r²SCAN+rVV10 predicts that Br3 Rb1 Tl1 (space group Fm3̄m) has an average electron effective mass of 0.21 mₑ. r2SCAN meta-GGA predicts that Al2PAs (space group P3m1) has an average electron effective mass of 0.32 mₑ. GGA-PBE predicts that defect chalcopyrite HgIn2Te4 (space group I-4) has an average electron effective mass of 0.06 mₑ. GGA-PBE predicts that InGaO₃ II has an average electron effective mass of 0.16 mₑ. When unstrained SiC (zincblende, F-43m) is measured, the electron mass is 0.31 m_e. WC gives 3C-silicon carbide (+2% uniaxial strain along [110]) (remark: doubtful: the result may have an error that comes from the set-up or the analysis) an average electron effective mass of 0.30 mₑ. GGA-PBEsol predicts that Ga1 N3 Sc2 (space group Immm) has an average electron effective mass of 0.36 mₑ. PBE+D3 gives MgTe (space group F-43m) an average electron effective mass of 0.18 mₑ. mBJ gives beta-strontium cyanamide (+1.6% biaxial strain in the (0001) plane, other dimensions held) (remark: doubtful) an average electron effective mass of 0.75 mₑ. GLLB-SC predicts that rhombohedral aluminium fluoride (on the lattice of GaF3) has an average electron effective mass of 0.61 mₑ. In the lab, unstrained ZnSe (zincblende, F-43m) shows an electron mass of 0.14 m_e. GGA-PBE predicts that zinc-blende ZnSe (-1% uniaxial strain along [001]) has an average electron effective mass of 0.09 mₑ. Measurements on unstrained ZnTe (cubic (Td), F-43m) find an electron mass of 0.12 m_e (single crystal). LAK gives sphalerite zinc telluride (+1% biaxial strain in the (001) plane, other dimensions held) an average electron effective mass of 0.11 mₑ. r²SCAN+D4 predicts that Ag1 As1 S1 (space group Pnma) has an average electron effective mass of 0.29 mₑ. GGA-PBE gives Cd7 Se2 Te5 (space group R3m) (remark: doubtful: the gap is so narrow that the bands may be inverted) an average electron effective mass of 0.04 mₑ. r2SCAN meta-GGA predicts that cristobalite-like boron phosphate has an average electron effective mass of 0.56 mₑ. Experimentally, BaO (phase not stated) has an electron mass of 0.59 m_e (600 K, Hall mobility). GGA-PBE predicts that rock-salt barium monoxide (space group Fm3̄m) has an average electron effective mass of 0.51 mₑ. GLLB-SC gives ilmenite-type magnesium metagermanate (at 8 GPa) an average electron effective mass of 0.42 mₑ. GLLB-SC predicts that rock-salt barium sulphide (+0.75% biaxial strain in the (111) plane) has an average electron effective mass of 0.47 mₑ. r2SCAN meta-GGA gives antifluorite Rb2Se (space group Fm-3m) (-0.75% biaxial strain in the (001) plane) an average electron effective mass of 0.33 mₑ. MS2 predicts that ordered Mg₀.₅Cd₀.₅Se (space group P3m1) has an average electron effective mass of 0.16 mₑ. GGA-PBE predicts that ferroelectric LN (at 8 GPa) has an average electron effective mass of 1.13 mₑ. r2SCAN meta-GGA predicts that Ga2 In1 Se3 (space group Cm) has an average electron effective mass of 0.16 mₑ. GGA-PBE gives HgF2 (space group Fm-3m) (at 6 GPa) an average electron effective mass of 0.28 mₑ. revPBE gives HfSiC2 (space group P3m1) (+1.6% biaxial strain in the (0001) plane, other dimensions held) an average electron effective mass of 0.38 mₑ. GGA-PBEsol predicts that YGaN2 (space group P-4m2) has an average electron effective mass of 0.22 mₑ.